First-principles data

BaCaV2O7 (Pnma), (101) surface, ending in half a plane of O over O, VO, O, BaVO2, half a plane of O and O by DFT-r2SCAN => position of filled surface states above the valence band edge 1.70 eV, empty surface state depth below E_C 0.21 eV, isotropic surface stress f (tensile positive) 0.4 N/m